{"formula": "Ti2Co5ZnB2", "sg": "No. 127", "xc": "r2SCAN meta-GGA", "unit cell volume [Å³]": 208.2, "number of formula units Z": 2, "volume per atom [Å³]": 10.41}